LiInCl4 [C2/m] was studied in r2SCAN+rVV10 shifted to the HSE06 gap, where its refractive index at 589 nm in a direction 6° from the a axis equals 1.81, its refractive index along the b axis at 589 nm equals 1.83 and its principal refractive index at 589 nm (axis nearly normal to the ab plane) equals 1.86.